Computed values

monoclinic Rb3Y2UTe6 (space group C2/m, #12) was studied in r²SCAN+rVV10 shifted to the HSE06 gap, where its calculated absorption onset relative to the band gap equals 0.06 eV, its direct optical absorption onset E_onset at 10 μm⁻¹ equals 3.54 eV, its direct-transition absorption coefficient α(589 nm) equals 2.8 per μm and its ideal solar cell efficiency η (thickness L = 0.5 μm, direct absorption) equals 27.4 %.
Within r²SCAN+rVV10, a-SiCaON (29.7 at.% Si, 14 at.% Ca, 22.6 at.% O and 33.8 at.% N) (remark: a learned potential made the glass; this method failed its lab check; its conductivities tend to be low) is found to have a thermal conductivity at 300 K from Allen-Feldman theory of 0.993 W m⁻¹ K⁻¹ and a thermal diffusivity α at 300 K of 0.481 mm²/s.